[PBEsol] InGaS2 (Pmn21): cell volume per atom = 21.2 Å^3/atom
[MACE-MPA-0 (machine-learned potential)] Hf₂NbAl (Cmcm): cell volume per atom = 19.1 Å^3/atom